LDA predicts that Tl4In4ICl3Br4 (I4mm) has a unit-cell volume of 896.3 Å³, a number of atoms in the cell of 32 and a volume per atom of 28.01 Å³.

rSCAN predicts that Be₂Na₂PAs (#187) has a unit cell volume of 107.5 Å³ and a number of atoms in the cell of 6.

HSE06 predicts that Hf₄BN₃ (#221) has a cell volume of 96.75 Å³, a number of formula units Z of 1 and a volume per atom of 12.09 Å³.

PBEsol gives ThRu₃Si₂ (thorium ruthenium silicide) (#191) a volume of the conventional unit cell of 96.48 Å³ and a number of atoms in the cell of 6.